In4Mg3 [Cmmm]
functional: r2SCAN+rVV10
unit cell volume: 320.9 Å³
number of formula units Z: 2
volume per atom: 22.92 Å³

BeLiP [P4/nmm]
functional: r2SCAN
unit cell volume (6 atoms): 78.12 Å³
volume per atom: 13.02 Å³

ordered Ga0.5Al0.5BSb2 [Pmm2]
functional: PET-OMat-S (machine-learned potential)
unit cell volume: 191.9 Å³
number of atoms in the cell: 8

2H-AlAuO2
functional: r2SCAN
conventional cell volume (Z = 2): 89.01 Å³

Pd2Ba3S [P6_3/mmc]
functional: r2SCAN
unit-cell volume (12 atoms): 404.2 Å³

CuO [P42/mmc]
functional: MS1
unit cell volume (Z = 2): 43.74 Å³

Co2SrSb2 [I4/mmm]
functional: PBEsol
cell volume V: 204.3 Å³
number of atoms in the cell: 10
volume per atom: 20.43 Å³

PtNiGeO5 [Pnnm]
functional: r2SCAN+U
unit cell volume: 416.0 Å³
number of atoms in the cell: 32